tetragonal AlGaCoO₄ [P4₁22, #91] / r²SCAN+U shifted to the HSE06 gap / direct-transition absorption onset at α = 1 × 10⁴ cm⁻¹ 4.81 eV / calculated E_onset − Eg 0.64 eV / direct-transition absorption onset at α = 10 × 10⁴ cm⁻¹ 5.05 eV / α_direct at λ = 589 nm 0.00 per μm / maximum theoretical PV efficiency for a 0.5-micrometer-thick absorber (direct absorption only) 0.0 %
trigonal RbAg₃CdC₆N₆ [P312, #149] / r²SCAN shifted to the HSE06 gap / direct-transition absorption onset at α = 1 × 10⁴ cm⁻¹ 3.77 eV / calculated E_onset − Eg 0.00 eV / direct-transition absorption onset at α = 10 × 10⁴ cm⁻¹ 3.99 eV / α_direct at λ = 589 nm 0.00 per μm / maximum theoretical PV efficiency for a 0.5-micrometer-thick absorber (direct absorption only) 0.3 %
Li4(OH)3Br [P21/m] / r²SCAN shifted to the HSE06 gap / direct-transition absorption onset at α = 1 × 10⁴ cm⁻¹ 6.23 eV / calculated E_onset − Eg 0.03 eV / direct-transition absorption onset at α = 10 × 10⁴ cm⁻¹ 6.97 eV / α_direct at λ = 589 nm 0.00 per μm / maximum theoretical PV efficiency for a 0.5-micrometer-thick absorber (direct absorption only) 0.0 %
monoclinic Ag₃Y₂HoS₆ [C2/m, #12] / r²SCAN+rVV10 shifted to the HSE06 gap (remark: 4f levels left out) / direct-transition absorption onset at α = 1 × 10⁴ cm⁻¹ 3.40 eV / calculated E_onset − Eg 0.42 eV / direct-transition absorption onset at α = 10 × 10⁴ cm⁻¹ 3.57 eV / α_direct at λ = 589 nm 0.00 per μm / maximum theoretical PV efficiency for a 0.5-micrometer-thick absorber (direct absorption only) 1.7 %
orthorhombic Sr₃TeSe₂ [Immm, #71] / r²SCAN+rVV10 shifted to the HSE06 gap / direct-transition absorption onset at α = 1 × 10⁴ cm⁻¹ 3.20 eV / calculated E_onset − Eg 0.54 eV / direct-transition absorption onset at α = 10 × 10⁴ cm⁻¹ 3.58 eV / α_direct at λ = 589 nm 0.00 per μm / maximum theoretical PV efficiency for a 0.5-micrometer-thick absorber (direct absorption only) 2.3 %
NiPd(NH3)4(C2O4)2·4H2O [I222] / r²SCAN+U+rVV10 shifted to the HSE06 gap / direct-transition absorption onset at α = 1 × 10⁴ cm⁻¹ 5.51 eV / calculated E_onset − Eg 0.56 eV / direct-transition absorption onset at α = 10 × 10⁴ cm⁻¹ 5.99 eV / α_direct at λ = 589 nm 0.00 per μm / maximum theoretical PV efficiency for a 0.5-micrometer-thick absorber (direct absorption only) 0.0 %
rhombohedral TiRaF₆ [R3̄m, #166] / r²SCAN shifted to the HSE06 gap / direct-transition absorption onset at α = 1 × 10⁴ cm⁻¹ 6.98 eV / calculated E_onset − Eg 0.19 eV / direct-transition absorption onset at α = 10 × 10⁴ cm⁻¹ 7.22 eV / α_direct at λ = 589 nm 0.00 per μm / maximum theoretical PV efficiency for a 0.5-micrometer-thick absorber (direct absorption only) 0.0 %
monoclinic In₂Ba₃Se₆ [C2/c, #15] / r²SCAN+rVV10 shifted to the HSE06 gap / direct-transition absorption onset at α = 1 × 10⁴ cm⁻¹ 2.93 eV / calculated E_onset − Eg 0.14 eV / direct-transition absorption onset at α = 10 × 10⁴ cm⁻¹ 3.34 eV / α_direct at λ = 589 nm 0.00 per μm / maximum theoretical PV efficiency for a 0.5-micrometer-thick absorber (direct absorption only) 5.7 %
orthorhombic VB₄O₇ [Cmcm, #63] / r²SCAN+U shifted to the HSE06 gap / direct-transition absorption onset at α = 1 × 10⁴ cm⁻¹ 3.83 eV / calculated E_onset − Eg 0.10 eV / direct-transition absorption onset at α = 10 × 10⁴ cm⁻¹ 8.11 eV / α_direct at λ = 589 nm 0.00 per μm / maximum theoretical PV efficiency for a 0.5-micrometer-thick absorber (direct absorption only) 0.2 %
ZrGe2O6 [C2/c] / r²SCAN shifted to the HSE06 gap / direct-transition absorption onset at α = 1 × 10⁴ cm⁻¹ 6.32 eV / calculated E_onset − Eg 0.26 eV / direct-transition absorption onset at α = 10 × 10⁴ cm⁻¹ 6.58 eV / α_direct at λ = 589 nm 0.00 per μm / maximum theoretical PV efficiency for a 0.5-micrometer-thick absorber (direct absorption only) 0.0 %
Tl2HgCl3F [Immm] / r²SCAN+rVV10 shifted to the HSE06 gap / direct-transition absorption onset at α = 1 × 10⁴ cm⁻¹ 3.39 eV / calculated E_onset − Eg 0.79 eV / direct-transition absorption onset at α = 10 × 10⁴ cm⁻¹ 3.99 eV / α_direct at λ = 589 nm 0.00 per μm / maximum theoretical PV efficiency for a 0.5-micrometer-thick absorber (direct absorption only) 1.2 %
Ba3ZrTi2O9 [P-3m1] / r²SCAN shifted to the HSE06 gap / direct-transition absorption onset at α = 1 × 10⁴ cm⁻¹ 3.78 eV / calculated E_onset − Eg 0.18 eV / direct-transition absorption onset at α = 10 × 10⁴ cm⁻¹ 4.18 eV / α_direct at λ = 589 nm 0.00 per μm / maximum theoretical PV efficiency for a 0.5-micrometer-thick absorber (direct absorption only) 0.3 %